* Cl5 P4 S5 Ta1 (P-1): r²SCAN+rVV10 n-type DOS effective mass 6.8 mₑ, 300 K effective density of conduction-band states N$_C$ 4.4e+20 per cm³, energy separation to the next conduction band 0.02 eV, hole mass 3.7 mₑ, hole density-of-states effective mass 6.1 mₑ, N$_v$ at 300 K 3.8e+20 per cm³
* amorphous Ni57Fe33B10: r²SCAN (remark: a learned potential made the glass) mass density 8.24 g cm⁻³